Within HSE06+D3(BJ), ReWS₃Te [P3m1] is found to have a unit-cell volume of 107.0 Å³, a number of atoms in the cell of 6 and a volume per atom of 17.83 Å³.
β1-trinickel silicide was studied in r²SCAN, where its unit-cell volume (Z = 1) equals 41.60 Å³.
Within HSE06, CoLuGe₃ [I4mm] is found to have a unit-cell volume of 170.0 Å³, a number of atoms in the cell of 10 and a volume per atom of 17.00 Å³.
Within r²SCAN, PtZn₄O₅ [P4₂/mmc] is found to have a unit-cell volume (20 atoms) of 240.8 Å³ and a volume per atom of 12.04 Å³.
Within PBE, La3CoNi2Hg [Cmcm] is found to have a unit-cell volume of 623.0 Å³ and a number of formula units Z of 4.
Within r²SCAN, Ta2N3 [P-4m2] is found to have a unit-cell volume of 51.05 Å³ and a number of formula units Z of 1.
CuPd₃ [Cmmm] was studied in PBEsol, where its unit-cell volume equals 111.3 Å³ and its number of atoms in the cell equals 8.
Within r²SCAN, Fe₂MgSr [Cmcm] is found to have a unit-cell volume (32 atoms) of 781.4 Å³.
Within r²SCAN, MgWO₄·H₂O [P1̄] is found to have a unit-cell volume (18 atoms) of 200.5 Å³.
Within PBEsol, VWRu₂O₈ [Cmmm] is found to have a unit-cell volume of 247.3 Å³ and a number of formula units Z of 2.
Within SevenNet-l3i5 (machine-learned potential), Y₂N [P3̄m1] is found to have a unit-cell volume (3 atoms) of 62.92 Å³.
Within r²SCAN, MgZnGe [P4/nmm] is found to have a unit-cell volume of 107.6 Å³ and a number of atoms in the cell of 6.